Simulation summary

[DFT (r2SCAN)] CuTi2S4 (R-3m, no. 166): plasma frequency = 1.35 eV, rms electron group velocity at EF = 1.71 ×10⁵ m/s, product of resistivity and mean free path = 49.9 ×10⁻¹⁶ Ω m², lowest free-carrier plasma energy = 1.20 eV, ħω_p (max) = 1.42 eV, resistivity–mean free path product along the best axis = 46.1 ×10⁻¹⁶ Ω m²
[DFT (r2SCAN)] BaYCuSi3 (Fmmm, no. 69): plasma frequency = 2.89 eV, rms electron group velocity at EF = 3.88 ×10⁵ m/s, product of resistivity and mean free path = 25.0 ×10⁻¹⁶ Ω m², lowest free-carrier plasma energy = 2.16 eV, ħω_p (max) = 3.54 eV, resistivity–mean free path product along the best axis = 17.0 ×10⁻¹⁶ Ω m²